First-principles data

We ran HSE06 on KLaTe2 (R-3m) and found that its unit cell volume (hexagonal axes, 12 atoms) is 471.4 Å³ and its volume per atom is 39.28 Å³.
We ran PBE on orthorhombic Lu$_{2}$Co$_{3}$Ga$_{9}$ (Cmcm) and found that its unit cell volume is 869.1 Å³, its number of atoms in the cell is 56 and its volume per atom is 15.52 Å³.
When tetragonal LiBiTi$_{2}$O$_{6}$ (P4mm) is calculated with r2SCAN+D3(BJ)-ATM, the unit cell volume (10 atoms) is 124.8 Å³.
We ran mBEEF on tetragonal ordered HgGe$_{0.5}$Si$_{0.5}$Bi$_{2}$ (I$\bar{4}$) and found that its unit cell volume is 544.6 Å³, its number of atoms in the cell is 16 and its volume per atom is 34.03 Å³.
When trigonal Ag$_{2}$MnN$_{2}$ (P$\bar{3}$m1) is calculated with PW91, the unit cell volume (Z = 1) is 61.38 Å³.
When rhombohedral Hg$_{4}$Zn$_{3}$Se$_{2}$Te$_{5}$ (R3m) is calculated with GAM, the unit cell volume (hexagonal axes) is 1432 Å³ and the number of atoms in the cell is 42.
When Hf4PtAg (P4/mmm) is calculated with r2SCAN, the unit cell volume is 119.5 Å³, the number of formula units Z is 1 and the volume per atom is 19.91 Å³.
When rhombohedral Be$_{2}$Hg$_{3}$Se$_{2}$Te$_{3}$ (R3m) is calculated with PET-OMat-S (machine-learned potential), the unit cell volume (hexagonal axes) is 857.3 Å³ and the number of formula units Z is 3.
When tetragonal MgAgP (P4/nmm) is calculated with PBEsol, the unit cell volume is 103.8 Å³ and the number of atoms in the cell is 6.
We ran r2SCAN on trigonal Co$_{4}$Cr$_{2}$O$_{9}$ (P321) and found that its unit cell volume (Z = 2) is 264.3 Å³.
We ran PBEsol on rhombohedral WZrC$_{2}$ (R$\bar{3}$m) and found that its unit cell volume (hexagonal axes, 12 atoms) is 135.9 Å³.
When hexagonal AgIn$_{3}$ (P$\bar{6}$m2) is calculated with PBEsol, the unit cell volume (4 atoms) is 91.77 Å³ and the volume per atom is 22.94 Å³.
We ran HSE06 on CaZnO2 (Cmcm) and found that its unit cell volume is 199.1 Å³ and its number of formula units Z is 4.
We ran MACE-MPA-0 (machine-learned potential) on monoclinic Rb$_{4}$PtAs$_{2}$ (C2/m) and found that its unit cell volume (Z = 2) is 578.6 Å³.
When tetragonal W$_{2}$Mo$_{2}$GeSi$_{7}$ (P4mm) is calculated with optB86b-vdW, the unit cell volume is 165.5 Å³ and the number of formula units Z is 1.
When monoclinic Mg$_{2}$ScPd$_{2}$ (C2/m) is calculated with r2SCAN, the unit cell volume (Z = 2) is 176.0 Å³.